{"compound": "C1 Ge3", "space_group": "R3m", "method": "DFT (PBE)", "unit cell volume (hexagonal axes, Z = 3) [Å³]": 214.8, "volume per atom [Å³]": 17.90}